Simulation summary

[the learned potential PET-MAD, at its own relaxed structure and not DFT's] tetragonal NbTi [P4/mmm, #123]: equilibrium volume predicted by a machine-learned interatomic potential = 17.51 Å³/atom, MLIP formation energy (MLIP-relaxed structures) = 0.084 eV per atom, MLIP energy above competing phases (MLIP-relaxed structures) = 84 meV atom⁻¹
[the learned potential PET-OMATPES, at its own relaxed structure and not DFT's] Ba7Fe3Ge4Te6 [P-3m1]: equilibrium volume predicted by a machine-learned interatomic potential = 34.83 Å³/atom, MLIP formation energy (MLIP-relaxed structures) = -1.303 eV per atom, MLIP energy above competing phases (MLIP-relaxed structures) = 123 meV atom⁻¹